DFT results

formula, symmetry, system, method, result
Al1 C1 O1 Y1, "P63mc, hexagonal", at 600 K, r²SCAN, third- to second-order force ratio F3/F2 in percent at classical thermal displacements 20; four-phonon scattering as a percentage of all scattering of heat-carrying phonons 6; coherences' conductivity κC as a percentage of total lattice thermal conductivity 3
B3 O9 Sr3 V1, "R-3, rhombohedral", at 600 K, r2SCAN+U, third- to second-order force ratio F3/F2 in percent at classical thermal displacements 19; four-phonon scattering as a percentage of all scattering of heat-carrying phonons 9; coherences' conductivity κC as a percentage of total lattice thermal conductivity 42
AgMg2GaS4, I-42m, at 300 K, r²SCAN, third- to second-order force ratio F3/F2 in percent at classical thermal displacements 21; four-phonon scattering as a percentage of all scattering of heat-carrying phonons 20; coherences' conductivity κC as a percentage of total lattice thermal conductivity 5
B2 Ca1 Li4 O6, "Pnnm, orthorhombic", at 300 K, r²SCAN, third- to second-order force ratio F3/F2 in percent at classical thermal displacements 15; four-phonon scattering as a percentage of all scattering of heat-carrying phonons 15; coherences' conductivity κC as a percentage of total lattice thermal conductivity 13
gray tin (Sn), -, at 600 K, r²SCAN, third- to second-order force ratio F3/F2 in percent at classical thermal displacements 25; four-phonon scattering as a percentage of all scattering of heat-carrying phonons 31; coherences' conductivity κC as a percentage of total lattice thermal conductivity 1
I2 Yb1, "P-3m1, trigonal", at 300 K, r2SCAN+rVV10, third- to second-order force ratio F3/F2 in percent at classical thermal displacements 25; four-phonon scattering as a percentage of all scattering of heat-carrying phonons 13; coherences' conductivity κC as a percentage of total lattice thermal conductivity 1
SrTcO3, Pnma, at 300 K, r²SCAN, third- to second-order force ratio F3/F2 in percent at classical thermal displacements 15; four-phonon scattering as a percentage of all scattering of heat-carrying phonons 10; coherences' conductivity κC as a percentage of total lattice thermal conductivity 10
Ca2GeB2O7, P-421m, at 600 K, r²SCAN, third- to second-order force ratio F3/F2 in percent at classical thermal displacements 18; four-phonon scattering as a percentage of all scattering of heat-carrying phonons 9; coherences' conductivity κC as a percentage of total lattice thermal conductivity 20
Ni1 S4 Zr2, "Cm, monoclinic", at 300 K, r²SCAN, third- to second-order force ratio F3/F2 in percent at classical thermal displacements 18; four-phonon scattering as a percentage of all scattering of heat-carrying phonons 4; coherences' conductivity κC as a percentage of total lattice thermal conductivity 1
Al1 K2 Na1 O3, "Cmme, orthorhombic", at 600 K, r²SCAN, third- to second-order force ratio F3/F2 in percent at classical thermal displacements 26; four-phonon scattering as a percentage of all scattering of heat-carrying phonons 20; coherences' conductivity κC as a percentage of total lattice thermal conductivity 28
Ge3 O25 P6 Si2, "P-31c, trigonal", at 300 K, r²SCAN, third- to second-order force ratio F3/F2 in percent at classical thermal displacements 12; four-phonon scattering as a percentage of all scattering of heat-carrying phonons 17; coherences' conductivity κC as a percentage of total lattice thermal conductivity 30
Ge4 Hf5, "Pnma, orthorhombic", at 300 K, r²SCAN, third- to second-order force ratio F3/F2 in percent at classical thermal displacements 13; four-phonon scattering as a percentage of all scattering of heat-carrying phonons 3; coherences' conductivity κC as a percentage of total lattice thermal conductivity 5
kesterite Cu2ZnGeSe4, -, at 300 K, r²SCAN, third- to second-order force ratio F3/F2 in percent at classical thermal displacements 22; four-phonon scattering as a percentage of all scattering of heat-carrying phonons 14; coherences' conductivity κC as a percentage of total lattice thermal conductivity 2
schafarzikite-type NiSb2O4, -, at 300 K, r2SCAN+U, third- to second-order force ratio F3/F2 in percent at classical thermal displacements 16; four-phonon scattering as a percentage of all scattering of heat-carrying phonons 24; coherences' conductivity κC as a percentage of total lattice thermal conductivity 10
Bi4 Mg1 Te7, "P-3m1, trigonal", at 300 K, r2SCAN+rVV10, third- to second-order force ratio F3/F2 in percent at classical thermal displacements 22; four-phonon scattering as a percentage of all scattering of heat-carrying phonons 8; coherences' conductivity κC as a percentage of total lattice thermal conductivity 9
Ca4YO(BO3)3, Cm, at 300 K, r²SCAN, third- to second-order force ratio F3/F2 in percent at classical thermal displacements 14
B4 Fe1 O7, "P21/m, monoclinic", at 300 K, r2SCAN+U, third- to second-order force ratio F3/F2 in percent at classical thermal displacements 10; four-phonon scattering as a percentage of all scattering of heat-carrying phonons 6; coherences' conductivity κC as a percentage of total lattice thermal conductivity 6
Cl18 Nb6 Tl2 V1, "R-3, rhombohedral", at 300 K, r2SCAN+U, third- to second-order force ratio F3/F2 in percent at classical thermal displacements 15; four-phonon scattering as a percentage of all scattering of heat-carrying phonons 17; coherences' conductivity κC as a percentage of total lattice thermal conductivity 43
In1 Ni1 O6 Te1, "P42nm, tetragonal", at 600 K, r2SCAN+U, third- to second-order force ratio F3/F2 in percent at classical thermal displacements 21; four-phonon scattering as a percentage of all scattering of heat-carrying phonons 8; coherences' conductivity κC as a percentage of total lattice thermal conductivity 13
Ca4 Mg1 N6 Si2, "Fddd, orthorhombic", at 600 K, r²SCAN, third- to second-order force ratio F3/F2 in percent at classical thermal displacements 20; four-phonon scattering as a percentage of all scattering of heat-carrying phonons 23; coherences' conductivity κC as a percentage of total lattice thermal conductivity 38
Bi1 Ca2 N1 Zn1, "P4/mmm, tetragonal", at 600 K, r²SCAN, third- to second-order force ratio F3/F2 in percent at classical thermal displacements 28; four-phonon scattering as a percentage of all scattering of heat-carrying phonons 26; coherences' conductivity κC as a percentage of total lattice thermal conductivity 8
Ge1 O6 Te1 Zn1, "P312, trigonal", at 600 K, r²SCAN, third- to second-order force ratio F3/F2 in percent at classical thermal displacements 17; four-phonon scattering as a percentage of all scattering of heat-carrying phonons 21; coherences' conductivity κC as a percentage of total lattice thermal conductivity 12
Ca3Y2Si3O12, Ia-3d, at 600 K, r²SCAN, third- to second-order force ratio F3/F2 in percent at classical thermal displacements 20; four-phonon scattering as a percentage of all scattering of heat-carrying phonons 13; coherences' conductivity κC as a percentage of total lattice thermal conductivity 53
melilite-type Ba2ZnGe2O7, -, at 300 K, r²SCAN, third- to second-order force ratio F3/F2 in percent at classical thermal displacements 17; four-phonon scattering as a percentage of all scattering of heat-carrying phonons 11; coherences' conductivity κC as a percentage of total lattice thermal conductivity 14